Calculated properties

Crystal, Space group, Method, Remark, Result
rhombohedral Hf5Ga2Si3 (hafnium gallium silicide), R-3m, PBEsol, -, cell volume V (hexagonal axes) 578.8 Å³; number of formula units Z 3; volume per atom 19.29 Å³
tetragonal intermetallic CuSn4, P4/nbm, LDA, -, conventional cell volume (10 atoms) 230.3 Å³
chalcopyrite AgAlS2, -, HSE12, -, unit cell volume (Z = 4) 340.4 Å³
tetragonal intermetallic TaNbCu3Al3, P4mm, r2SCAN, -, volume of the unit cell (Z = 1) 117.1 Å³; volume per atom 14.64 Å³
monoclinic Cd3TeS2, C2, Stillinger-Weber (force field), doubtful, cell volume (Z = 4) 637.7 Å³; volume per atom 26.57 Å³
orthorhombic K2AuSb (potassium gold antimonide), Cmcm, PBE, -, unit cell volume (Z = 4) 561.3 Å³; volume per atom 35.08 Å³
Ca3GeO, Imma, MACE-MPA-0+D3(BJ) (machine-learned potential), -, volume of the conventional unit cell (Z = 4) 418.2 Å³
tetragonal In2PAs, P-4m2, LDA, -, cell volume 104.9 Å³; number of formula units Z 1
Mg2InBi5, I4/mmm, PBEsol, -, cell volume V 448.5 Å³; number of formula units Z 2
rhombohedral BeCO3, R3, r2SCAN0, -, unit cell volume (hexagonal axes) 169.2 Å³; number of formula units Z 3
orthorhombic intermetallic AgCu2, Cmcm, r2SCAN, -, cell volume 161.6 Å³; number of atoms in the cell 12
cubic intermetallic WNi4Al, F-43m, HSE06, doubtful, unit cell volume 284.8 Å³; number of formula units Z 4